Computed values

formula	space group	case	functional	remark	result
GaZnRh₃Ca	P6̄m2	-	r²SCAN	-	interband ε2 (3 eV) 6.6; interband ε2 (5 eV) 5.8
kusachiite (CuBi₂O₄)	-	-	HSE	-	net moment 0.0 μB/atom
Cs2ZrSe3	Cmcm	at 300 K	r2SCAN+rVV10	-	median speed (heat carriers along the worst direction) 1.2 km/s; median lifetime (heat carriers along the worst direction) 2.6 ps
AgAlSiS4	I-4	-0.5% biaxial strain in the (001) plane	MACE-MPA-0 (machine-learned potential)	-	energy relative to the unstrained cell 0.145 meV/atom; mean in-plane stress, positive in tension -0.203 GPa
NbPTe₃Se	P2	-	r2SCAN+rVV10	-	net moment 0.0 μB/atom
Zn₂SiO₄ phase III	-	small electron polaron	r²SCAN	no self-trapped carrier was found	trapping energy 0.00 eV
AlFePt₂	Pmmn	-	r²SCAN	-	net moment 0.0 μB/atom
Ca3Fe6Sn2O16	Pm	-	r2SCAN+U	-	effective density of valence states at 300 K 1.7e+20 per cm³; distance to the next valence band of its spin 0.23 eV; distance to the valence top of the other spin 0.41 eV
amorphous silicon aluminum oxynitride (Si₀.₅₁Al₀.₄₉O₁.₀₄₈N₀.₄₇₁)	-	-	r2SCAN+rVV10	a learned potential made the glass	harmonic heat capacity (500 K) 0.986 J/(g K); harmonic heat capacity (600 K) 1.05 J/(g K)
In₂Au₂Ba₇	Cmmm	-	r²SCAN	-	net moment 0.0 μB/atom
C₁₈H₁₈N₄O₈S₂Zn	P1̄	-	r2SCAN+rVV10 shifted to the HSE06 gap	-	onset of direct absorption at 1 per μm 3.58 eV; calculated onset above band gap 0.06 eV; onset of direct absorption at 10 per μm 3.63 eV; direct absorption at 589 nm 0.00 per μm; efficiency of an ideal solar cell 0.5 μm thick by direct absorption 0.9 %
amorphous Ta₀.₅₈Y₀.₃₁Hf₀.₁₁O₂.₁₃	-	-	r2SCAN with HSE06's shift	a learned potential made the glass	calculated Tauc gap 4.806 eV; refractive index at 633 nm 2.077
Zn₄PdRh	C2/m	-	r²SCAN	-	unscreened plasma energy of free electrons 6.74 eV; least unscreened plasma energy over polarisations 5.00 eV; lowest plasmon 14.10 eV; plasmonic quality −ε1/ε2 at 633 nm 0.42; sunlight absorbed by an opaque piece 34 %; daylight through a 10 nm film 32 %
ordered Hf₀.₅Zr₀.₅Cu₃	R3̄	-	r²SCAN	-	field gradient Vzz (Hf) 17.4 ×10²¹ V/m²; field gradient's asymmetry (Hf) 0.00; quadrupole coupling size (Hf) 1419 MHz; highest NQR line (Hf) 304 MHz; field gradient Vzz (Zr) 6.38 ×10²¹ V/m²; field gradient's asymmetry (Zr) 0.00
CaCuSn	P-6m2	-	r²SCAN	-	electrons per atom (filled shells, Cu 3d) 9.8; band centre from the Fermi level (filled shells, Cu 3d) -2.95 eV; electrons per atom (filled shells, Sn 5s) 1.6; band centre from the Fermi level (filled shells, Sn 5s) -7.49 eV; electrons per atom (filled shells, Sn 5p) 3.8; band centre from the Fermi level (filled shells, Sn 5p) -2.26 eV
U₂PaTl₃Te₆	C2/m	-	r2SCAN+rVV10	-	band centre from the Fermi level (filled shells, Te 5p) -3.28 eV
Ba4Hf3TiO12	Amm2	-	r²SCAN	-	hole mass (along a) 2.2 m_e; hole mass (along c) 2.4 m_e; hole mass (along b) 2.7 m_e
Ni₂Y₃Ge₃	Cmcm	-	r²SCAN	-	mean Bader basin volume (Y) 15.7 Å³; mean Bader basin volume (Ni) 17.2 Å³; mean Bader basin volume (Ge) 23.5 Å³
Na2InBiBr6	R3	-	HSE	-	volume 35 Å³/atom
SnCu₃Sr₂	R3̄m	-	HSE	-	calculated band gap 0.0 eV
Cu₄Ca₃Ra₂Tl₂O₁₂	I4/mmm	-	r2SCAN+U	-	energy of formation -1.8 eV/atom
LaCa₂Sr₈	C2/m	-	r²SCAN	-	elastic constant (C44) 12.2 GPa; elastic constant (C55) 4.5 GPa; elastic constant (C66) 13.4 GPa; elastic constant (C15) -3.5 GPa; elastic constant (C25) -0.2 GPa; elastic constant (C35) 3.6 GPa
Ce₂LiNaBr₈	P2/m	-	r2SCAN+U	-	energy above hull 50 meV/atom; density 3.90 g/cm³
SrI₂	P4₂/mnm	-	G0W0@r2SCAN (with r2SCAN's spin-orbit coupling added)	-	calculated least direct gap by G0W0 with spin-orbit coupling 6.04 eV; calculated excess of the least direct gap over the band gap by G0W0 with spin-orbit coupling 0.00 eV